crystal, symmetry, method, result
ZnSiAsP, I212121, r2SCAN+SOC, volume of the unit cell 322.2 Å³; number of atoms in the cell 16
SnC (tin carbide), P6₃mc, SevenNet-0 (machine-learned potential), conventional cell volume (Z = 4) 131.4 Å³
In₆AlSb₇ (indium aluminum antimonide), I4̄m2, PET-OMAD-S (machine-learned potential), volume of the conventional unit cell 945.5 Å³; number of formula units Z 2; volume per atom 33.77 Å³
InGa₂SbAs₂, P3m1, PET-OMAD-S (machine-learned potential), unit-cell volume 158.9 Å³; number of formula units Z 1